DFT results

InScN2 [C2/m] by PET-MAD-S 1.6+D3(BJ) (machine-learned potential) => unit-cell volume (24 atoms) 283.0 Å³, volume per atom 11.79 Å³
AuNaTe [P2_1/m] by r2SCAN meta-GGA => unit-cell volume (6 atoms) 179.6 Å³
chalcopyrite AlAgSe2 by DFT (PBEsol) => unit-cell volume (Z = 4) 385.2 Å³, volume per atom 24.08 Å³
SnCd2Ge2Te3Se2 [P3m1] by r²SCANh => unit-cell volume (Z = 1) 292.7 Å³
SnBiSbTe4 [R3m] by rev-vdW-DF2 => unit-cell volume (hexagonal axes, Z = 3) 699.6 Å³, volume per atom 33.32 Å³
In6PBi2Sb3 [Cm] by HSE06 hybrid DFT => unit-cell volume 825.4 Å³, number of atoms in the cell 24
AgBeP [P4/nmm] by PET-OMat-S (machine-learned potential) => unit-cell volume 87.41 Å³, number of formula units Z 2
Ga5P3As2 [R3m] by DFT (PBEsol) => unit-cell volume (hexagonal axes) 632.5 Å³, number of formula units Z 3
Bi3Tl4Sb [I4/mmm] by MS-B86bl => unit-cell volume 487.8 Å³, number of formula units Z 2
Nb5TiC3 [P31m] by r2SCAN meta-GGA => unit-cell volume 125.3 Å³, number of atoms in the cell 9, volume per atom 13.92 Å³
B3N2P [I-4m2] by DFT (PBEsol) => unit-cell volume (Z = 2) 91.18 Å³, volume per atom 7.598 Å³
BiGaCo2Nb2 [I-42d] by MACE-MPA-0 (machine-learned potential) => unit-cell volume (24 atoms) 414.9 Å³
ZnLa2O2 [I4/mmm] by r2SCAN meta-GGA => unit-cell volume (10 atoms) 219.1 Å³
SnY6Se5 [C2/m] by r²SCAN+rVV10 => unit-cell volume (Z = 2) 593.5 Å³, volume per atom 24.73 Å³
Pb2ZrS5Se [P3m1] by vdW-DF3-opt2 => unit-cell volume (9 atoms) 216.2 Å³
AlN [F-43m] by WC => unit-cell volume 84.31 Å³, number of formula units Z 4
Zn2SSe [P3m1] by Stillinger-Weber (force field) => unit-cell volume (4 atoms) 85.65 Å³
Co4RbKSe4 [Cmmm] by MACE-MPA-0 (machine-learned potential) => unit-cell volume 419.2 Å³, number of atoms in the cell 20, volume per atom 20.96 Å³
Sn4S2OSe3Te2 [Pm] by r²SCAN+rVV10 => unit-cell volume (Z = 1) 306.3 Å³
W2Cs2O7 [P2_1/c] by r2SCAN meta-GGA => unit-cell volume (22 atoms) 374.7 Å³
InSm2H2 [I4/mmm] by HSE06+D3 => unit-cell volume 177.2 Å³, number of atoms in the cell 10, volume per atom 17.72 Å³
GaSbO4 [P-42_1m] by optB86b-vdW => unit-cell volume (Z = 2) 132.7 Å³
Cu3Au-type Pt3Cr by rev-vdW-DF2 => unit-cell volume 58.86 Å³, number of formula units Z 1, volume per atom 14.72 Å³
MgCa2NSb [P4/mmm] by DFT (PBEsol) => unit-cell volume 101.0 Å³, number of formula units Z 1